r2SCAN+rVV10 run on KPb2BiCl8 (P2/m) finished: electric field gradient (EFG) V_zz at bismuth nuclei = 4.94 ×10²¹ V/m², quadrupole asymmetry parameter for bismuth = 0.68, magnitude of the Bi quadrupole coupling constant = 50.4 MHz, max. NQR freq. (Bi) = 8.08 MHz
r2SCAN run on Pt15Zn4Sb (P4/mmm) finished: electric field gradient (EFG) V_zz at antimony nuclei = 6.84 ×10²¹ V/m², quadrupole asymmetry parameter for antimony = 0.00, magnitude of the Sb quadrupole coupling constant = 89.9 MHz, max. NQR freq. (Sb) = 27.0 MHz
r2SCAN+U+rVV10 run on TlMnGeCl6 (P312) finished: electric field gradient (EFG) V_zz at thallium nuclei = -4.98 ×10²¹ V/m², quadrupole asymmetry parameter for thallium = 0.00, electric field gradient (EFG) V_zz at manganese nuclei = 0.47 ×10²¹ V/m², quadrupole asymmetry parameter for manganese = 0.00, magnitude of the Mn quadrupole coupling constant = 3.75 MHz, max. NQR freq. (Mn) = 1.12 MHz
r2SCAN+U run on CsPb2NpCl8 (P-1) finished: electric field gradient (EFG) V_zz at cesium nuclei = -8.10 ×10²¹ V/m², quadrupole asymmetry parameter for cesium = 0.35, magnitude of the Cs quadrupole coupling constant = 0.672 MHz, max. NQR freq. (Cs) = 0.142 MHz, electric field gradient (EFG) V_zz at lead nuclei = -14.7 ×10²¹ V/m², quadrupole asymmetry parameter for lead = 0.39
r2SCAN run on LiCa4B3N6 (Im-3m) finished: electric field gradient (EFG) V_zz at lithium nuclei = 0.00 ×10²¹ V/m², electric field gradient (EFG) V_zz at calcium nuclei = -3.91 ×10²¹ V/m², quadrupole asymmetry parameter for calcium = 0.00, magnitude of the Ca quadrupole coupling constant = 3.86 MHz, max. NQR freq. (Ca) = 0.826 MHz, electric field gradient (EFG) V_zz at boron nuclei = -3.58 ×10²¹ V/m²
r2SCAN+U run on CoCrV4O12 (P1) finished: electric field gradient (EFG) V_zz at cobalt nuclei = -8.49 ×10²¹ V/m², quadrupole asymmetry parameter for cobalt = 0.79, magnitude of the Co quadrupole coupling constant = 86.2 MHz, max. NQR freq. (Co) = 17.2 MHz, electric field gradient (EFG) V_zz at chromium nuclei = -3.82 ×10²¹ V/m², quadrupole asymmetry parameter for chromium = 0.13
r2SCAN run on V3Mn2Ru (P4/mmm) finished: electric field gradient (EFG) V_zz at manganese nuclei = -0.20 ×10²¹ V/m², quadrupole asymmetry parameter for manganese = 0.00, magnitude of the Mn quadrupole coupling constant = 1.62 MHz, max. NQR freq. (Mn) = 0.487 MHz, electric field gradient (EFG) V_zz at ruthenium nuclei = 2.33 ×10²¹ V/m², quadrupole asymmetry parameter for ruthenium = 0.00
r2SCAN run on CaAu2SnGe (P4/nmm) finished: electric field gradient (EFG) V_zz at germanium nuclei = -1.21 ×10²¹ V/m², quadrupole asymmetry parameter for germanium = 0.00, magnitude of the Ge quadrupole coupling constant = 5.76 MHz, max. NQR freq. (Ge) = 0.960 MHz
r2SCAN run on Ca(BH4)2 (P42/m) finished: electric field gradient (EFG) V_zz at calcium nuclei = 1.72 ×10²¹ V/m², quadrupole asymmetry parameter for calcium = 0.87, magnitude of the Ca quadrupole coupling constant = 1.70 MHz, max. NQR freq. (Ca) = 0.335 MHz, electric field gradient (EFG) V_zz at boron nuclei = -0.149 ×10²¹ V/m², quadrupole asymmetry parameter for boron = 0.17
r2SCAN run on Ca8PdCu2 (Cm) finished: electric field gradient (EFG) V_zz at palladium nuclei = 1.74 ×10²¹ V/m², quadrupole asymmetry parameter for palladium = 0.43, magnitude of the Pd quadrupole coupling constant = 27.8 MHz, max. NQR freq. (Pd) = 8.06 MHz, electric field gradient (EFG) V_zz at copper nuclei = -3.36 ×10²¹ V/m², quadrupole asymmetry parameter for copper = 0.61
r2SCAN run on Y2Sc2BCl5 (C2/m) finished: electric field gradient (EFG) V_zz at yttrium nuclei = 6.74 ×10²¹ V/m², quadrupole asymmetry parameter for yttrium = 0.56, electric field gradient (EFG) V_zz at scandium nuclei = -3.91 ×10²¹ V/m², quadrupole asymmetry parameter for scandium = 0.29, magnitude of the Sc quadrupole coupling constant = 20.8 MHz, max. NQR freq. (Sc) = 4.41 MHz
r2SCAN run on Nb4Co2In5 (P2/m) finished: electric field gradient (EFG) V_zz at cobalt nuclei = -4.99 ×10²¹ V/m², quadrupole asymmetry parameter for cobalt = 0.99, magnitude of the Co quadrupole coupling constant = 50.7 MHz, max. NQR freq. (Co) = 9.72 MHz